According to r²SCAN, La₆Mg₂CO in Fm3̄m, #225 has an unscreened Drude plasma frequency ħω_p of 3.78 eV, a lowest plasmon frequency of 5.30 eV, a plasmonic quality factor −ε_1/ε_2 at 633 nm of 0.32, a solar-weighted absorptance of an optically thick sample of 44 %, a visible transmittance T_vis at a film thickness of 10 nm of 31 % and an average interband contribution to Im(ε) in the 800–2500 nm range of 19. At the r²SCAN level, Mg2PtZn6 in P-3m1 shows an unscreened Drude plasma frequency ħω_p of 6.00 eV, a minimum Drude plasma frequency over polarization directions of 5.67 eV, a lowest plasmon frequency of 12.57 eV, a plasmonic quality factor −ε_1/ε_2 at 633 nm of 1.1, a solar-weighted absorptance of an optically thick sample of 23 % and a visible transmittance T_vis at a film thickness of 10 nm of 24 %. At the r²SCAN level, La₃Rh₂PdIn₃ in P6̄2m, #189 shows an unscreened Drude plasma frequency ħω_p of 3.32 eV, a minimum Drude plasma frequency over polarization directions of 2.56 eV, a lowest plasmon frequency of 11.99 eV, a plasmonic quality factor −ε_1/ε_2 at 633 nm of 0.03, a solar-weighted absorptance of an optically thick sample of 43 % and a visible transmittance T_vis at a film thickness of 10 nm of 26 %. At the r²SCAN level, Hf₆AlBi₂ in P6̄2m, #189 shows an unscreened Drude plasma frequency ħω_p of 1.57 eV, a minimum Drude plasma frequency over polarization directions of 0.95 eV, a lowest plasmon frequency of 17.31 eV, a solar-weighted absorptance of an optically thick sample of 46 %, a visible transmittance T_vis at a film thickness of 10 nm of 20 % and a hyperbolic window width of 0.00 eV. At the r²SCAN level, ε-tetramanganese nitride shows an unscreened Drude plasma frequency ħω_p of 3.26 eV, a lowest plasmon frequency of 12.90 eV, a solar-weighted absorptance of an optically thick sample of 53 %, a visible transmittance T_vis at a film thickness of 10 nm of 26 % and an average interband contribution to Im(ε) in the 800–2500 nm range of 15. According to r²SCAN, Sc₂Ge in P4/nmm, #129 has an unscreened Drude plasma frequency ħω_p of 2.17 eV, a minimum Drude plasma frequency over polarization directions of 1.99 eV, a lowest plasmon frequency of 15.22 eV, a solar-weighted absorptance of an optically thick sample of 52 %, a visible transmittance T_vis at a film thickness of 10 nm of 22 % and a hyperbolic window width of 0.00 eV. At the r²SCAN level, CoRuGaSi in F4̄3m, #216 shows an unscreened Drude plasma frequency ħω_p of 4.56 eV, a lowest plasmon frequency of 20.95 eV, a solar-weighted absorptance of an optically thick sample of 47 %, a visible transmittance T_vis at a film thickness of 10 nm of 27 % and an average interband contribution to Im(ε) in the 800–2500 nm range of 25. At the r²SCAN level, La₂Pd₆Cu in C2/m, #12 shows an unscreened Drude plasma frequency ħω_p of 3.10 eV, a minimum Drude plasma frequency over polarization directions of 2.63 eV, a lowest plasmon frequency of 9.09 eV, a solar-weighted absorptance of an optically thick sample of 47 %, a visible transmittance T_vis at a film thickness of 10 nm of 25 % and a hyperbolic window width of 0.00 eV. According to r²SCAN, dizirconium silicide (Zr₂Si) in P6̄2m, #189 has an unscreened Drude plasma frequency ħω_p of 2.76 eV, a minimum Drude plasma frequency over polarization directions of 1.89 eV, a lowest plasmon frequency of 17.26 eV, a plasmonic quality factor −ε_1/ε_2 at 633 nm of 0.25, a solar-weighted absorptance of an optically thick sample of 45 % and a visible transmittance T_vis at a film thickness of 10 nm of 30 %. At the r²SCAN level, TiPd6Sb in P4/mmm shows an unscreened Drude plasma frequency ħω_p of 3.10 eV, a minimum Drude plasma frequency over polarization directions of 2.47 eV, a plasmonic quality factor −ε_1/ε_2 at 633 nm of 0.15, a solar-weighted absorptance of an optically thick sample of 37 %, a visible transmittance T_vis at a film thickness of 10 nm of 14 % and a hyperbolic window width of 0.00 eV. At the r²SCAN level, Ti₈NiRh₃ in P4/mmm, #123 shows an unscreened Drude plasma frequency ħω_p of 3.64 eV, a minimum Drude plasma frequency over polarization directions of 2.31 eV, a lowest plasmon frequency of 11.36 eV, a solar-weighted absorptance of an optically thick sample of 39 %, a visible transmittance T_vis at a film thickness of 10 nm of 15 % and a hyperbolic window width of 0.00 eV. According to r²SCAN, ScHf₂AlC in P4/mmm, #123 has an unscreened Drude plasma frequency ħω_p of 3.94 eV, a lowest plasmon frequency of 16.35 eV, an interband absorption onset energy of 0.60 eV, a solar-weighted absorptance of an optically thick sample of 53 %, a visible transmittance T_vis at a film thickness of 10 nm of 19 % and a hyperbolic window width of 0.00 eV. According to r²SCAN, La₂RhCu₃ in Pmm2, #25 has an unscreened Drude plasma frequency ħω_p of 3.38 eV, a minimum Drude plasma frequency over polarization directions of 2.96 eV, a lowest plasmon frequency of 11.02 eV, a plasmonic quality factor −ε_1/ε_2 at 633 nm of 0.13, a solar-weighted absorptance of an optically thick sample of 41 % and a visible transmittance T_vis at a film thickness of 10 nm of 24 %. According to r²SCAN, BaPt2Cu in R-3m has an unscreened Drude plasma frequency ħω_p of 5.02 eV, a minimum Drude plasma frequency over polarization directions of 2.21 eV, a lowest plasmon frequency of 21.00 eV, a plasmonic quality factor −ε_1/ε_2 at 633 nm of 0.06 and a solar-weighted absorptance of an optically thick sample of 47 %. According to r²SCAN, RuPdIn₂ in P4/mmm, #123 has an unscreened Drude plasma frequency ħω_p of 4.97 eV, a minimum Drude plasma frequency over polarization directions of 4.16 eV, a lowest plasmon frequency of 13.61 eV, a solar-weighted absorptance of an optically thick sample of 47 %, a visible transmittance T_vis at a film thickness of 10 nm of 35 % and a hyperbolic window width of 0.00 eV. At the r²SCAN level, YPt in Cmcm shows an unscreened Drude plasma frequency ħω_p of 4.95 eV, a minimum Drude plasma frequency over polarization directions of 3.81 eV, a lowest plasmon frequency of 12.00 eV, a solar-weighted absorptance of an optically thick sample of 45 %, a visible transmittance T_vis at a film thickness of 10 nm of 29 % and a hyperbolic window width of 0.00 eV. At the r²SCAN level, calcium digermanide (CaGe₂) in P3̄m1, #164 shows an unscreened Drude plasma frequency ħω_p of 1.51 eV, a lowest plasmon frequency of 14.43 eV, a solar-weighted absorptance of an optically thick sample of 57 %, a visible transmittance T_vis at a film thickness of 10 nm of 22 %, a hyperbolic window width of 0.00 eV and an average interband contribution to Im(ε) in the 800–2500 nm range of 3.2. According to r²SCAN, YSbS in I4/mmm, #139 has an unscreened Drude plasma frequency ħω_p of 5.05 eV, a minimum Drude plasma frequency over polarization directions of 0.55 eV, a lowest plasmon frequency of 16.65 eV, a solar-weighted absorptance of an optically thick sample of 48 % and a hyperbolic window width of 0.87 eV. According to r²SCAN, SrRhAl6 in P4/mmm has an unscreened Drude plasma frequency ħω_p of 5.15 eV, a minimum Drude plasma frequency over polarization directions of 3.95 eV, a lowest plasmon frequency of 14.52 eV, a plasmonic quality factor −ε_1/ε_2 at 633 nm of 0.16, a solar-weighted absorptance of an optically thick sample of 38 % and a visible transmittance T_vis at a film thickness of 10 nm of 29 %. At the r²SCAN level, La₂CoCuZn in P2₁/m, #11 shows an unscreened Drude plasma frequency ħω_p of 2.84 eV, a minimum Drude plasma frequency over polarization directions of 2.24 eV, a lowest plasmon frequency of 11.92 eV, a plasmonic quality factor −ε_1/ε_2 at 633 nm of 0.22, a solar-weighted absorptance of an optically thick sample of 37 % and a visible transmittance T_vis at a film thickness of 10 nm of 21 %. According to r²SCAN, LaPt3 in R-3m has an unscreened Drude plasma frequency ħω_p of 2.78 eV, a minimum Drude plasma frequency over polarization directions of 2.31 eV, a lowest plasmon frequency of 11.78 eV, a plasmonic quality factor −ε_1/ε_2 at 633 nm of 0.08, a solar-weighted absorptance of an optically thick sample of 40 % and a visible transmittance T_vis at a film thickness of 10 nm of 20 %. According to r²SCAN, Pd₃AuZn₈ in C2/m, #12 has an unscreened Drude plasma frequency ħω_p of 7.18 eV, a minimum Drude plasma frequency over polarization directions of 5.68 eV, a lowest plasmon frequency of 13.28 eV, a plasmonic quality factor −ε_1/ε_2 at 633 nm of 0.71, a solar-weighted absorptance of an optically thick sample of 30 % and a visible transmittance T_vis at a film thickness of 10 nm of 38 %. According to r²SCAN, CaRhB₄ in Cmmm, #65 has an unscreened Drude plasma frequency ħω_p of 2.89 eV, a minimum Drude plasma frequency over polarization directions of 2.68 eV, a lowest plasmon frequency of 19.64 eV, a solar-weighted absorptance of an optically thick sample of 57 %, a visible transmittance T_vis at a film thickness of 10 nm of 29 % and a hyperbolic window width of 0.00 eV. According to r²SCAN+rVV10, CaPdBi in F4̄3m, #216 has an unscreened Drude plasma frequency ħω_p of 4.60 eV, a lowest plasmon frequency of 1.77 eV, a transparency window width above the plasmon energy of 0.00 eV, a solar-weighted absorptance of an optically thick sample of 52 %, a visible transmittance T_vis at a film thickness of 10 nm of 67 % and an average interband contribution to Im(ε) in the 800–2500 nm range of 9.7.